First-principles data

| Formula | Space group | Functional | Interband imaginary permittivity ε″ at 0.5 eV | Interband imaginary permittivity ε″ at 0.75 eV | Interband imaginary permittivity ε″ at 1 eV | Interband imaginary permittivity ε″ at 1.25 eV | Interband imaginary permittivity ε″ at 1.5 eV | Interband imaginary permittivity ε″ at 2 eV |
|---|---|---|---|---|---|---|---|---|
| HfRh2 | Pnma, #62 | r2SCAN | 73 | 54 | 40 | 38 | 33 | 23 |